First-principles data

crystal  space group  method  result
Cd2MoWO8  I-4  r²SCAN  unit cell volume 301.0 Å³; number of atoms in the cell 24
HfZrMo4N6  R3  PET-OMat-S (machine-learned potential)  unit cell volume (hexagonal axes) 387.4 Å³; number of atoms in the cell 36
FeAl3Si2  Pbcn  GGA-PBEsol  unit cell volume 340.1 Å³; number of atoms in the cell 24
GeC2Si5  I-4  SevenNet-0 (machine-learned potential)  unit cell volume 235.6 Å³; number of formula units Z 2; volume per atom 14.72 Å³
Ca2CuZn4Ge3  P-4m2  LDA  unit cell volume (Z = 1) 171.5 Å³
1T-TaSe2  -  GGA-PBE  unit cell volume (3 atoms) 73.11 Å³
La5ThIn2  P4/mmm  r²SCAN+rVV10  unit cell volume (8 atoms) 253.0 Å³
Sc2GaN3  C2/m  GGA-PBE  unit cell volume 263.9 Å³; number of formula units Z 4